{"formula": "monoclinic GaAlBi2", "sg": "Cm", "xc": "DFT-LDA", "remark": "doubtful: it includes the strain energy of another functional's geometry", "energy relative to the I-42d ordering [meV per atom]": -1.251}